With DFT-r2SCAN, we obtain for rhombohedral strontium cobalt oxide Sr2Co3O8 [R-3m] a volume of the unit cell (hexagonal axes, Z = 3) of 473.1 Å³. Calculations on tetragonal Zr2Nb2CN3 [P4mm] with DFT-PBEsol yield a unit cell volume of 90.37 Å³ and a number of atoms in the cell of 8. With r2SCAN+U, we obtain for orthorhombic cesium manganese oxide Cs3MnO4 [Imm2] a unit-cell volume of 375.0 Å³ and a number of atoms in the cell of 16. Calculations on Lu2SbTe [P4/mmm] with DFT-r2SCAN yield a unit-cell volume (Z = 1) of 111.0 Å³. Calculations on rhombohedral magnesium titanium nitride MgTiN2 [R-3m] with DFT-PBEsol yield a conventional cell volume (hexagonal axes) of 116.1 Å³, a number of atoms in the cell of 12 and a volume per atom of 9.674 Å³. With DFT-PBEsol, we obtain for rock salt silver chloride a conventional cell volume of 161.2 Å³, a number of formula units Z of 4 and a volume per atom of 20.15 Å³. Calculations on L10 CoPt [P4/mmm] with PET-OMat-S (machine-learned potential) yield a unit cell volume (2 atoms) of 26.89 Å³. With PET-OMat-S (machine-learned potential), we obtain for tetragonal CaCuGeSi2 [I4mm] a unit cell volume (10 atoms) of 180.0 Å³. With r2SCAN+rVV10, we obtain for monoclinic calcium molybdenum oxide Ca3MoO6 [P21/c] a unit cell volume (20 atoms) of 253.0 Å³ and a volume per atom of 12.65 Å³. With DFT-PBEsol, we obtain for Heusler VFe2Al a volume of the conventional unit cell (16 atoms) of 179.4 Å³ and a volume per atom of 11.21 Å³. Calculations on tetragonal Sc2O2Te [I4/mmm] with DFT-PBE yield a unit-cell volume of 164.2 Å³ and a number of atoms in the cell of 10. Calculations on trigonal Sr2SF2 [P-3m1] with vdW-DF-C09 yield a unit-cell volume of 101.7 Å³, a number of atoms in the cell of 5 and a volume per atom of 20.34 Å³.